Simulation summary

| formula | space group | method | result |
|---|---|---|---|
| BaAgVF6 | P-31c | PBE+U | cell volume V 324.2 Å³; number of atoms in the cell 18; volume per atom 18.01 Å³ |
| ordered W0.5Mo0.5 | Imma | DFT (PBEsol) | cell volume V (8 atoms) 124.0 Å³; volume per atom 15.50 Å³ |
| elpasolite Cs2KInF6 | Fm-3m | DFT-LDA | cell volume V 729.3 Å³; number of formula units Z 4 |
| BaPdO3 | P63/mmc | MACE-MPA-0 (machine-learned potential) | cell volume V (Z = 2) 154.2 Å³ |
| InGa2Sb2As | Imm2 | DFT (PBEsol) | cell volume V 340.7 Å³; number of atoms in the cell 12 |
| Pd2PbSn3 | Fmm2 | r2SCAN meta-GGA | cell volume V (24 atoms) 522.2 Å³ |
| Sr2Be2SbAs3 | Cm | r2SCAN meta-GGA | cell volume V (32 atoms) 712.3 Å³ |
| Pt4Si | I4/mmm | r2SCAN meta-GGA | cell volume V (Z = 4) 307.8 Å³ |